Simulation summary

Ba6BiB3S12 (P2_1/c, #14) by optB86b-vdW -> cell volume 2208 Å³, number of atoms in the cell 88
Ni2CoCuSn4 (P-3m1) by MACE-MPA-0 (machine-learned potential) -> cell volume 142.8 Å³, number of atoms in the cell 8